Computed values

Task: estimate the r2SCAN meta-GGA result for K2Pb2Ge2O7 in P-3.
Answer: high-frequency dielectric constant 3.48, lattice contribution to the permittivity ε_latt 7.37, n 1.86, optical birefringence 0.176, reflectance R (hν < Eg) 0.091 and electronic polarizability 24.8 Å³ per formula unit

Task: estimate the r2SCAN meta-GGA result for non-crystalline B₂₈.₁Si₈.₃Al₇.₅O₂₈N₂₈ (remark: a learned potential made the glass).
Answer: static dielectric constant 5.79

Q: What does r2SCAN meta-GGA give for In₆Ir₄La in I4̄2m?
A: The bulk elastic modulus is 121 GPa.

Q: What does HSE06 hybrid DFT give for AgCuPdO4 in Imma?
A: The computed Eg (one spin channel) is 2.09 eV.